Computed values

At the hybrid DFT (HSE06) level, orthorhombic B4CaO7 in Pmn21 shows a theoretical VBM–CBM gap of 8.59 eV.

According to DFT (r2SCAN), trigonal O2Pr2S in P-3m1 (remark: 4f levels left out) has a theoretical VBM–CBM gap of 3.20 eV.

At the hybrid DFT (HSE06) level, monoclinic NiO6TeZn2 in C2/c shows a theoretical VBM–CBM gap of 2.23 eV.

According to rVV10, La2PBr2 in C2/m has a theoretical VBM–CBM gap of 0.00 eV.

At the r2SCAN+rVV10 level, tetragonal MnTa2 in I4/mcm shows a theoretical VBM–CBM gap of 0.00 eV.

According to DFT (r2SCAN), tetragonal NSnTh in P4/nmm has a theoretical VBM–CBM gap of 0.00 eV.

According to DFT (r2SCAN), Ca3Pd7Si4 in C2/m has a theoretical VBM–CBM gap of 0.00 eV.

At the hybrid DFT (HSE06) level, Rb2AgVBr6 in C2/m shows a theoretical VBM–CBM gap of 2.08 eV.